Al<sub>2</sub>Ga<sub>5</sub>As<sub>4</sub>Sb<sub>3</sub> (R3m) was studied in DFT-PBEsol, where its volume of the unit cell (hexagonal axes, Z = 3) equals 1062 Å³ and its volume per atom equals 25.27 Å³.